Simulation summary

We ran r2SCAN on Mg4IrAg2 (space group R-3m) (remark: metallic, and in good metals electrons carry most of the heat) and found that its K/G is 2.28, its vl is 4.20 km s⁻¹, its transverse speed of sound is 2.21 km s⁻¹, its mean sound speed is 2.47 km s⁻¹, its Debye temperature θD is 277 K and its minimum lattice thermal conductivity κ_min is 0.68 W/mK.
When tetragonal La5Ge2As (space group I4/mcm) is calculated with r2SCAN, the G-modulus is 25.9 GPa, the elastic modulus is 65.1 GPa, the Poisson coefficient is 0.26, the volumetric mass density is 6.61 g/cm^3, the bulk modulus B is 44.1 GPa and the universal anisotropic index is 0.28.
We ran r2SCAN+D4 on the (010) surface of Cd4HgS3Te2 (space group Cm) (8.6 Å film) and found that its surface electron affinity is 4.03 eV.
When rhombohedral hafnium indium carbide Hf2In2C (space group R-3m) is calculated with r2SCAN+SOC, the ΔHf is -0.65 eV per atom.
We ran r2SCAN+U on monoclinic Ba6Fe4Ga2Si3O21 (space group P2) and found that its volumetric mass density is 4.69 g/cm^3 and its ΔE vs. competing phases is 37 meV atom⁻¹.
We ran r2SCAN on tetragonal SrLaMgIn intermetallic (space group P4mm) and found that its La 5d orbital occupancy per atom is 2.5, its occupied La 5d band centre relative to EF is -1.33 eV, its La 4f orbital occupancy per atom is 0.1, its occupied La 4f band centre relative to EF is -0.73 eV, its In 5s orbital occupancy per atom is 1.4 and its occupied In 5s band centre relative to EF is -5.22 eV.
We ran PBEsol on hexagonal TiIrPt intermetallic (space group P6_3/mmc) and found that its lowest optical-branch frequency at the BZ center (negative for an imaginary mode) is 76.70 cm⁻¹, its ρab (phonon-limited, 300 K) is 44.89 uOhm cm, its c-axis resistivity due to electron-phonon scattering at 300 K is 27.59 uOhm cm, its dimensionless electron–phonon coupling λel-ph is 0.546 and its average distance an electron travels between collisions at 300 K is 4.623 nm.
When the (K_i–S_O) defect complex in α-quartz silica (space group P3_221) is calculated with HSE06 (remark: the host may rearrange around S_O–K_i(0)), the E_bind for neutral pair from neutral constituents (isolated defects minus complex) is 0.39 eV.
When the point defect H_i in monoclinic LaSbO4 (lanthanum orthoantimonate) (space group P2_1/c) is calculated with r2SCAN with HSE06 band edges (remark: further charges may be stable), the E(-/+) - E_VBM is 3.71 eV and the E_CBM - E(-/+) is 1.25 eV.
We ran r2SCAN+DMFT at 600 K, paramagnetic on trigonal gallium vanadium sulfide Ga2V3S6 (space group P-3m1) (double counting: following, kelvin: 600) and found that its maximum persistent local magnetic moment along one axis in the paramagnetic state (DMFT) is 2.84 μB.
When the dilute point defect Ti_Ta in ε-tantalum nitride (space group P-62m) is calculated with r2SCAN, the enthalpy of solution at saturation is -0.22 eV and the solute-induced volume change is -2.3 Å³ per solute atom.
We ran r2SCAN with HSE06 band edges on a-Al2O3 with an InLu overlayer (remark: a learned potential made the glass; doubtful) and found that its EF − Ev at the interface is 4.88 eV.
When Ge5SSe2Te2 (space group R3m) is calculated with LDA, the ΔHf is -0.17 eV per atom.
When trigonal strontium gallium silicide SrGa2Si2 (space group P-3m1) is calculated with r2SCAN, the plasma frequency is 2.67 eV, the √⟨v_F²⟩ is 6.23 ×10⁵ m/s, the ρλ is 45.8 ×10⁻¹⁶ Ω m², the min. plasma freq. is 2.18 eV, the largest principal value of ωp is 2.88 eV and the ρλ product along the best axis is 40.5 ×10⁻¹⁶ Ω m².
We ran r2SCAN+rVV10 on melt-quenched amorphous silicon calcium oxynitride (Si0.67Ca0.33O1.256N0.276) (remark: a learned potential made the glass) and found that its harmonic cV at 500 K is 0.919 kJ/(kg K) and its harmonic cV at 600 K is 0.971 kJ/(kg K).
When orthorhombic BaCu2Zn intermetallic (space group Pmmn) is calculated with r2SCAN, the interband ε2 at 3 eV is 5.0 and the interband ε2 at 5 eV is 3.8.